First-principles data

Compound; Symmetry; System; Theory; Remark; Result
Ti₂Pd₂AlSb; I-42d; -; r2SCAN; -; "hole mass (in the ab plane) 1.9 m_e; hole mass (along c) 2.2 m_e"
orthorhombic LaS₂; -; hole carriers; HSE06+SOC; -; "Seebeck coefficient at 600 K (doping 1e+18 per cm³) 660 μV/K; Seebeck coefficient at 600 K (doping 1e+19 per cm³) 461 μV/K; Seebeck coefficient at 600 K (doping 1e+20 per cm³) 264 μV/K; Seebeck coefficient at 600 K (doping 1e+21 per cm³) 80 μV/K"
C2/m Al2O3(100) on I-42d ZnSiAs2(100); -; -; r2SCAN+rVV10; -; "work of separation 0.21 J/m²; shortest distance across 2.96 Å; interface dipole 0.26 eV"
Rb₂CaCdF₆; Fm-3m; -; r2SCAN; without LO-TO splitting; highest zone-center phonon 497 cm-1